Computed values

r2SCAN+rVV10 gives Cl1 Nd1 Te1 (space group P4/nmm, no. 129) a bulk modulus divided by modulus of rigidity of 1.97, a longitudinal acoustic velocity of 4.23 km s⁻¹, a transverse elastic wave velocity vt of 2.33 km s⁻¹, a mean sound speed of 2.59 km s⁻¹, a ΘD of 257 K and an amorphous limit of the lattice thermal conductivity of 0.55 W/m·K.
r2SCAN meta-GGA gives the (100) surface of SrRhNiGa2 (space group I-4m2) (8.2 Å film) an average nearest-neighbour interatomic distance of 2.520 angstrom, a film thickness (nucleus to nucleus) of 6.674 angstrom and a minimum atomic pair distance r_min of 2.331 angstrom.
r2SCAN+U+rVV10 predicts that Ag1 Cl8 K3 Mn2 (space group P-3m1, no. 164) has an average volume per atom of 28.4 Å3/atom.
r2SCAN with HSE06 band edges predicts that Mg on Ga's site in spinel ZnGa2O4 (space group Fd-3m) (remark: further charges may be stable) has a trap level Et − Ev (−/0) of 0.95 eV and a trap depth Ec − Et (−/0) of 3.45 eV.
r2SCAN+U+rVV10 shifted to the HSE06 gap predicts that Tl2InVCl6 (space group P-1) has a computed energy difference ΔE (absorption onset minus band gap) of 0.02 eV, a photon energy hν at the 10 per micron onset of direct absorption of 2.24 eV, an optical absorption coefficient for vertical transitions at a wavelength of 589 nm of 6.4 per μm and an ideal solar conversion efficiency of a 0.5 micron thick PV cell without phonon-assisted absorption of 17.8 %.
r2SCAN meta-GGA predicts that Au1 In1 Nb4 (space group Cmmm, no. 65) has a ρ (I ∥ a) at 300 K of 15 uOhm cm, a b-axis resistivity at 300 K of 31 uOhm cm and a resistivity parallel to c at 300 K of 20 uOhm cm.
r2SCAN meta-GGA gives Ag5 Y3 Zn6 (space group Immm, no. 71) a reflectivity at 450 nm of 58 %, a reflectivity at 550 nm of 64 %, a reflectivity at 633 nm of 69 % and a reflectivity at 650 nm of 71 %.
r2SCAN+rVV10 gives mackinawite (iron(II) sulfide) (space group P4/nmm, no. 129) (remark: may be too low, without LO-TO splitting) a maximum phonon frequency of 355 cm^-1.
DFT (PBEsol) predicts that LaFe2Zn2C (space group P4/mmm) (on the lattice of LaRu2Zn2C) has a total magnetic moment per atom of 0.54 μ_B/atom.
r2SCAN with HSE06 band edges gives interstitial Li in Y6SeO12 (space group R-3) (in equilibrium with the phases into which the crystal would decompose) (remark: further charges may be stable) a formation energy with the Fermi level at midgap of 1.37 eV.
r2SCAN+rVV10 gives a film of tetragonal LiOH(001) on rhombohedral Al2O3(01-12) a work per unit area to separate the interface into two free surfaces of 1.68 J/m^2, a minimum interfacial distance of 1.89 angstrom and a potential step due to the interface dipole of -3.37 eV.
r2SCAN meta-GGA gives the (100) surface of Pd2B (space group Pnnm) (ending in half a plane of B over 2 Pd) a work function Φ of 5.23 eV.
DFT (PBEsol) predicts that La4 O4 Se3 (space group Amm2, no. 38) (remark: doubtful) has an isotropically averaged refractive index n(λ → ∞) of 3.225.
r2SCAN+D3 gives MAX-phase V2GeC a total magnetic moment per atom of 0.00 μ_B/atom.
r2SCAN meta-GGA gives Ir1 Pt1 Sc1 Zn1 (space group F-43m, no. 216) a reflectivity at 450 nm of 45 %, a reflectivity at 550 nm of 54 %, a reflectivity at 633 nm of 60 % and a reflectivity at 650 nm of 62 %.
r2SCAN+rVV10 gives Ba4 O3 (space group R-3m, no. 166) a formation energy from the elements of -2.38 eV atom⁻¹.
r2SCAN meta-GGA gives In1 Ir1 Rh1 Y1 (space group F-43m, no. 216) a number of electrons in occupied 4d states per Y atom of 2.2, an occupied Y 4d band center relative to the Fermi level of -3.07 eV, a number of electrons in occupied 4d states per Rh atom of 8.4, an occupied Rh 4d band center relative to the Fermi level of -2.46 eV, a number of electrons in occupied 5d states per Ir atom of 8.1 and an occupied Ir 5d band center relative to the Fermi level of -2.59 eV.
r2SCAN meta-GGA predicts that the (0001) surface of Mo1 Ru7 (space group P-6m2, no. 187) (4 Ru termination above MoRu3) has a work function Φ of 4.81 eV.
r2SCAN meta-GGA gives Co1 Hf3 Te1 (space group P21/m, no. 11) a volume-normalized absorption cross section of a small nanosphere in water (400–700 nm) of 13 μm²/μm³ and a volume-normalized absorption cross section of a small nanosphere in water (700–1350 nm) of 4.9 μm²/μm³.
revTPSS gives Al1 Sc2 (space group P63/mmc, no. 194) a total magnetic moment per atom of 0.00 μ_B/atom.
SCAN+rVV10 gives scheelite-type neodymium arsenate a largest local spin magnetic moment μ_spin of 2.605 μ_B.
HISS predicts that a neutral B interstitial in RuIr3 (space group Pm-3m) (32-atom cell) has a density of states N(E) averaged over approximately EF ± 0.4 eV of 0.612 states/eV per atom.
r2SCAN+rVV10 predicts that Ge1 S1 Se1 (space group Pmm2, no. 25) (at 300 K) has a median group velocity vg of the heat carriers in the most thermally resistive direction of 1.2 km s⁻¹ and a κ-weighted median phonon lifetime for transport along the least conductive direction of 34 ps.
DFT-LDA gives B1 In3 P1 Sb3 (space group R3m, no. 160) a density of states N(E) averaged over approximately EF ± 0.2 eV of 0.103 states/eV per atom.